DFT results

crystal & space group & case & theory & formation energy before relaxation [eV] & ΔM_net [μB] \\
\hline
cubic B6Co21Sn2 & Fm-3m, #225 & neutral Co vacancy defect (Vac_{Co}), site 32f at 0.39 0.39 0.39, Co-rich & r2SCAN & 1.48 & -1.1 \\